Calculated properties

formula  symmetry  case  method  remark  result  expt.
MnC18N5H16O4  P-1, triclinic  +3% uniaxial strain along [001]  r²SCAN  -  highest spin magnetic moment among all atomic sites 3.645 Bohr magnetons  -
ThN(100) (Fm-3m) on top of CsPbBr3(010) (Pnma)  -  -  r2SCAN+rVV10  -  shortest film–substrate distance 3.05 Å; interface dipole potential step ΔV -2.69 eV  -
Ta2NbMo3  C2/m  -  PBEsol  -  average DOS within approximately ±0.4 eV of the Fermi level 0.690 states/eV per atom  -
Al4P3Sb  Amm2  -1% uniaxial strain along [100]  vdW-DF3-opt2  -  theoretical band-gap energy 0.33 eV  -
CrCo4Ga3  P4/mmm, tetragonal  at 4 GPa  LDA  -  net magnetization 0.40 μ_B/atom  CoCr0.25Ga0.75 (alloy) at ambient pressure: saturation moment per atom 0.35 μB (0 K, quenched, bulk magnetic measurements)
Er6CoBr10  P-1, triclinic  -  r2SCAN+rVV10  -  Er RMS displacement per axis at 0 K 0.036 Å; Co RMS displacement per axis at 0 K 0.038 Å; Br RMS displacement per axis at 0 K 0.050 Å  -
Cs3LiP2O7  C222_1, orthorhombic  -  r²SCAN  -  cell volume per atom 18.0 A^3/atom  -
K2NaAlAs2  Ibam, orthorhombic  -  r2SCAN+rVV10  without LO-TO splitting  highest Γ-point phonon frequency 335 cm⁻¹  -